First-principles data

[DFT (r2SCAN)] Y3Cu4P4O2 (I4/mmm): shear modulus of elasticity = 49.4 GPa, elastic modulus = 128 GPa, negative ratio of transverse to axial strain = 0.30, mass density = 5.68 g cm⁻³, bulk modulus (K) = 105 GPa, AU = 0.45
[DFT (r2SCAN)] tetragonal In₄RhMg (I4/mcm): number of electrons in occupied 4d states per Rh atom = 8.5, barycentre of the filled part of the Rh 4d band referenced to the Fermi energy = -2.36 eV, number of electrons in occupied 5s states per In atom = 1.2, barycentre of the filled part of the In 5s band referenced to the Fermi energy = -5.36 eV, number of electrons in occupied 5p states per In atom = 2.1, barycentre of the filled part of the In 5p band referenced to the Fermi energy = -3.19 eV
[hybrid DFT (HSE06)] quartz (SiO₂) (P3₂21), substitutional Zr on the Si site complexed with substitutional Al on the Si site (remark: the host may rearrange around Al_Si–Zr_Si(+1)): E_bind (positive = bound) for Fermi level at the valence band maximum = 0.15 eV
[r2SCAN+rVV10] monoclinic Sn₂InKBr₆ (C2/c): principal component of the electric field gradient at the potassium site = 1.35 ×10²¹ V/m², asymmetry parameter η of the K EFG tensor = 0.21, size of the K NMR quadrupolar coupling CQ = 1.96 MHz, position of the highest-frequency peak in the potassium NQR spectrum = 0.989 MHz, principal component of the electric field gradient at the indium site = -2.57 ×10²¹ V/m², asymmetry parameter η of the In EFG tensor = 0.67
[r2SCAN+U] orthorhombic CoCsO₂ (Cmce) (remark: has imaginary modes; without LO-TO splitting): top zone-centre optical mode = 801 cm-1
[DFT (r2SCAN)] tetragonal Co₅SiB₂ (I4/mcm), (001) facet: γ_surf = 2.4 J/m²
[r2SCAN shifted to the HSE06 gap] NaInCr4S8 (F-43m): direct contribution to the absorption coefficient at 589 nm = 1.1 per μm, ideal solar cell efficiency for a 0.5 μm thick absorber with direct absorption only = 18.1 %
[r2SCAN+rVV10] triclinic C₁₃H₇NF₄ (P1̄), (101̄) facet: γ_surf = 0.1 J/m²
[r2SCAN+rVV10 shifted to the HSE06 gap] Cs3La2BiSe6 (C2/m): absorption threshold for vertical transitions at α = 1 μm⁻¹ = 3.36 eV, calculated absorption onset relative to the band gap = 0.26 eV, absorption threshold for vertical transitions at α = 10 μm⁻¹ = 3.50 eV, direct contribution to the absorption coefficient at 589 nm = 0.00 per μm, ideal solar cell efficiency for a 0.5 μm thick absorber with direct absorption only = 1.8 %
[r2SCAN+rVV10] amorphous Te₀.₆₂₅Sb₀.₃₃₆Ag₀.₀₃₉ (remark: a learned potential made the glass): ρ = 5.89 g cm⁻³
[DFT (PBEsol)] rhombohedral Cu₂NiBa (R3m), (112̄0) facet, film thickness 6.3 Å: D(E) averaged from about 0.2 eV below to about 0.2 eV above EF = 0.602 states/eV per atom
[hybrid DFT (HSE06)] cubic Y2O3 (Ia-3), Si on Y's site next to a vacancy of O: trap level Et − Ev (3+/2+) = 3.37 eV, trap depth Ec − Et (3+/2+) = 2.28 eV, trap level Et − Ev (2+/1+) = 3.99 eV, trap depth Ec − Et (2+/1+) = 1.67 eV, trap level Et − Ev (1+/1-) = 4.54 eV, trap depth Ec − Et (1+/1-) = 1.12 eV
[DFT (r2SCAN)] tetragonal NbTi₄Ge₃ (I4/mcm): mass density = 6.47 g cm⁻³, formation energy with respect to competing phases = 40 meV atom⁻¹, cohesive energy = 5.27 eV per atom, total density of states (TDOS) at EF = 0.67 per eV per atom
[r2SCAN+rVV10] Pt(111) on LaGaO3(120) (orthorhombic perovskite structure) (remark: this method failed a lab check: a work of adhesion's change between two substrates): work of interfacial separation per unit area = 1.43 J/m², work of adhesion Wad (at most 2γ_metal) = 1.43 J/m², Young–Dupré contact angle = 109 degrees
[DFT (r2SCAN)] monoclinic Co₃Te₄ (C2/m): elastic constant C11 = 104 GPa, elastic constant C12 = 32.2 GPa, elastic constant C13 = 35.8 GPa, elastic constant C22 = 152 GPa, elastic constant C23 = 51.3 GPa, elastic constant C33 = 124 GPa
[DFT (r2SCAN)] monoclinic GaBaLiN₂ (C2/m): enthalpy of formation = -0.6 eV per atom
[Boltzmann equation in r2SCAN, with Ag's mass set to 197] tetragonal AgGdTe₂ (P4̄2₁m), temperature: 300, grain: 20, mass of: Ag, mass: 197.0 (remark: without scattering by spins): r2SCAN Boltzmann-transport lattice thermal conductivity κ_lat at 300 K, averaged over x, y and z, with the mass of one element artificially changed = 0.76 W/m·K, phonon thermal conductivity κph in the highest-κ direction at 300 K, from the Boltzmann equation with r2SCAN and a modified mass for one element = 0.78 W/m·K, minimum over directions of the lattice thermal conductivity κl at 300 K from r2SCAN Boltzmann transport with mass substitution on one element = 0.72 W/m·K, lattice thermal conductivity anisotropy κ_max/κ_min at 300 K with one element's mass changed (BTE, r2SCAN) = 1.08, isotopically pure average lattice thermal conductivity at 300 K (r2SCAN, BTE, one element's mass changed) = 0.76 W/m·K, κph,a (300 K, r2SCAN BTE, modified mass for one atomic species) = 0.78 W/m·K
[r2SCAN+rVV10] monoclinic NbPdI₆ (C2/m): Pd–I nearest-neighbor distance = 2.64 Å, Nb–I nearest-neighbor distance = 2.72 Å
[DFT (r2SCAN)] monoclinic Zn₇Ni₄Y₃ (C2/m): reflectance (λ = 450 nm) = 60 %, reflectance (λ = 550 nm) = 59 %, reflectance (λ = 633 nm) = 61 %, reflectance (λ = 650 nm) = 62 %
[DFT (r2SCAN)] La4CoInTe (Cmcm): lightness in the CIE L*a*b* color space = 73, a* (CIELAB colour) = 1, b* = 6, chroma (C*ab) = 6
[r2SCAN+U] trigonal NpAgNaBr₆ (P3̄1c): principal component of the electric field gradient at the sodium site = 0.083 ×10²¹ V/m², asymmetry parameter η of the Na EFG tensor = 0.00, size of the Na NMR quadrupolar coupling CQ = 0.208 MHz, position of the highest-frequency peak in the sodium NQR spectrum = 0.104 MHz, principal component of the electric field gradient at the silver site = -0.101 ×10²¹ V/m², asymmetry parameter η of the Ag EFG tensor = 0.00
[hybrid DFT (HSE06)] trigonal Al₂ScF₉ (P3̄m1): calculated band-gap energy = 9.3 eV
[hybrid DFT (HSE06)] α-rhombohedral B: high-frequency dielectric constant = 8.38, refractive index = 2.90, refractive index anisotropy (Δn) = 0.382, reflectivity below the band gap = 0.237, electronic polarisability = 1.23 Å³ per formula unit [measured: B (beta-rhombohedral, R-3m): electronic permittivity 8.4 (polycrystal, short-wavelength side of the 21 um absorption band); B (β-B, R-3m): refractive index 3.2 (at 1000 nm)]
[DFT (PBEsol)] Pd3In (Pm-3m), Nb substituting for In, 1 in 8: unit-cell parameter a = 3.962 Å, average distance from the dopant site to its 12 nearest neighbors = 2.755 Å, ΔV/V (per-atom volumes) = -0.601 %